Calculated properties

r²SCAN+U predicts that a (110)-oriented Cr$_{2}$TiO$_{5}$ surface (Cmcm, orthorhombic) has an E$_{vac}$ − E$_{VBM}$ of 5.52 eV. Stillinger-Weber (force field) predicts that CdZn3SeTe3 (Amm2) has a mean atomic volume of 28.2 Å³ per atom. DFT (PBEsol) predicts that KBiZr2O6 (R3) has a B$_{0}$ of 112 GPa. r²SCAN with HSE06's shift predicts that amorphous As39Ag13Se48 (remark: a learned potential made the glass) has an index of refraction at 1550 nm of 3.430. r2SCAN meta-GGA gives Y4Pd2Ag (R-3m) a formation energy from the elements of -0.57 eV atom⁻¹. DFT (PBEsol) predicts that Ti6CoCuRh4 (I4/mmm) (remark: doubtful) has a magnetization M of 0.08 μB per atom. r2SCAN meta-GGA gives Pd4SnSi (Pnma) a 3p orbital population per Si atom (occupied states) of 2.7 and a barycentre of the filled part of the Si 3p band referenced to the Fermi energy of -4.63 eV. r2SCAN meta-GGA gives Gd3In5O12 (Ia-3d) a formation energy from the elements of -2.47 eV atom⁻¹. r2SCAN meta-GGA predicts that K₂CaAtO₆ (Fm-3m) has an O-site μ$_{spin}$ magnitude (incl. SOC) of 0.16 Bohr magnetons and a net spin moment with SOC of 1.00 μB per formula unit. BSE on r²SCAN gives MgHgSi$_{2}$P$_{4}$ (I$\bar{4}$, tetragonal) a linear dichroism in P K-edge XAS of 0.07 Mb and an E$_{CBM}$ − E$_{peak}$ for the first P K-edge XANES peak (BSE) of -0.4 eV. r²SCAN+U predicts that Tb2NiMnO6 (P21/c) (at 600 K) has a frequency at 50% cumulative lattice thermal conductivity of 59 cm^-1 and a frequency at 90% cumulative lattice thermal conductivity of 212 cm^-1. r2SCAN meta-GGA gives Li2B3O4F3 (P212121) a Frohlich constant for electrons of 2.79, a polaron binding energy for electrons of 263 meV, an electron polaron effective mass of 1.3 mₑ and a mean longitudinal optical phonon energy of 91 meV. r²SCAN+D3(BJ) predicts that InAl$_{2}$Se$_{3}$ (C2/m, monoclinic) (on the lattice of InAl2Te3) has a frequency of the lowest Γ-point optical mode (negative values denote imaginary frequencies) of 46.27 cm^-1. r²SCAN+U and HSE06 predicts that MgV$_{4}$O$_{9}$ (P4/n, tetragonal) has a low-frequency dielectric constant of 10.0. DFT (PBEsol) gives LiMgCuGa (F$\bar{4}$3m, cubic) a formation energy from the elements of -0.24 eV atom⁻¹. r²SCAN with HSE06's shift gives a-Si$_{0.84}$Sr$_{0.16}$O$_{0.62}$N$_{0.82}$ (remark: a learned potential made the glass) a calculated Tauc bandgap E$_{g}$ of 4.824 eV and an index of refraction at 633 nm of 1.830. r2SCAN meta-GGA gives HfTa$_{4}$Mn$_{5}$ (P4/mmm, tetragonal) an average atomic basin volume of hafnium from Bader analysis of 13.7 Å³, an average atomic basin volume of tantalum from Bader analysis of 14.6 Å³ and an average atomic basin volume of manganese from Bader analysis of 14.3 Å³. r²SCAN+rVV10 and r²SCAN gives BaCaMgP2 (Cmc21) (remark: signs depend on the cell's orientation) a d$_{15}$ of 2.0 pC/N, a d$_{24}$ of 8.5 pC/N, a d$_{31}$ of -1.7 pC/N, a d$_{32}$ of 11.2 pC/N and a d$_{33}$ of -15.1 pC/N. r²SCAN+U+rVV10 predicts that KTl2NiBr6 (P21/c) has an average atomic basin volume of potassium from Bader analysis of 20.8 Å³, an average atomic basin volume of thallium from Bader analysis of 28.1 Å³, an average atomic basin volume of nickel from Bader analysis of 11.3 Å³ and an average atomic basin volume of bromine from Bader analysis of 35.0 Å³. r²SCAN with HSE06 band edges predicts that a C$_{\mathrm{O}}$ center in tetragonal SrMoO$_{4}$ (in the growth that favours it most) (remark: further charges may be stable) has a formation energy E$_{f}$ of the defect with charge +3 for a Fermi level at the top of the valence band of -3.81 eV, a formation energy E$_{f}$ of the defect with charge +2 for a Fermi level at the top of the valence band of -1.57 eV, a formation energy E$_{f}$ of the defect with charge +1 for a Fermi level at the top of the valence band of 1.36 eV, a formation energy E$_{f}$ of the defect with charge 0 for a Fermi level at the top of the valence band of 4.56 eV and a formation energy E$_{f}$ of the defect with charge -1 for a Fermi level at the top of the valence band of 8.28 eV. DFT (PBEsol) gives a Ta$_{\mathrm{Nb}}$ center in NbB$_{3}$ (C2/c, monoclinic) (8.33% Ta) a DOS within ~0.4 eV of E$_{F}$ of 0.240 states/eV per atom. r²SCAN+D3(BJ) gives Zr₂SSeTe₂ (P3m1, #156) (remark: doubtful) a c-axis lattice parameter of 25.66 Å. PET-OMat-S (machine-learned potential) predicts that Ca4Pd4AlCd (Pmmm) has a B$_{0}$ of 59 GPa. r²SCAN+rVV10 predicts that Sb(0001) on Ta2Si(101) (CuAl2 structure) has a W$_{sep}$ of 2.00 J/m2, a min(W$_{sep}$, 2γ_metal) of 0.60 J/m2, a contact angle (CA) of 0 degrees and a separation between the metal and substrate slabs of 1.56 Å. r²SCAN + SOC predicts that Mg$_{2}$(PO$_{4}$)Cl (Pna2$_{1}$, orthorhombic) has a valence-band spin splitting of 1 meV and an energy separation of the spin-split conduction bands of 0.00 meV. r²SCAN with HSE06 band edges predicts that Te on Sb's site in CsSbF4 (Pbam) (site 4g at 0.03 0.37 0) (remark: further charges may be stable) has a (+1/-1) defect level above the top of the valence band of 3.17 eV and a (+1/-1) defect level below the bottom of the conduction band of 2.67 eV. r²SCAN+rVV10 predicts that Im-3 CoSb3(110) on F-43m CdTe(110) has a shortest film–substrate distance of 2.50 Å. r2SCAN meta-GGA gives Ce$_{3}$(BO$_{3}$)S$_{3}$ (P$\bar{1}$, triclinic) a conduction-band effective mass 5° off the ac-plane normal of 0.64 mₑ, an effective mass of electrons at an angle of 5° to the crystallographic a axis of 0.98 mₑ and an electron effective mass perpendicular to the ab plane of 32 mₑ. r²SCAN with HSE06 band edges predicts that Si on Be's site in Be2GeSiP4 (I-4) (site 2a at 0 0 0) (remark: further charges may be stable) has a (+2/+1) defect level above the top of the valence band of 1.40 eV, a (+2/+1) defect level below the bottom of the conduction band of 0.18 eV, a (+1/0) defect level above the top of the valence band of 1.53 eV and a (+1/0) defect level below the bottom of the conduction band of 0.04 eV. HSE06 hybrid DFT predicts that a Nb$_{\mathrm{Zr}}$ center in La$_{4}$Zr$_{3}$O$_{12}$ (P1, triclinic) (site 1a at 0.72 0.41 0.88) has a (-2/-3) defect level above the top of the valence band of 5.13 eV. r2SCAN meta-GGA gives MgNb$_{3}$Ru$_{4}$ (I4/mmm, tetragonal) an average interband ε₂ between 800 and 2500 nm of 36. r2SCAN meta-GGA gives VCo$_{5}$Ga$_{4}$ (P4/mmm, tetragonal) a B$_{0}$ of 185 GPa.